Task: estimate the r2SCAN meta-GGA result for CuPtNb2 (I4/mmm).
Answer: volume per atom 15.6 Å³/atom

Q: What does PET-MAD-S 1.6 (machine-learned potential) give for Fr2KTl3Cl6 (Amm2)?
A: The volume per atom is 37.5 Å³/atom.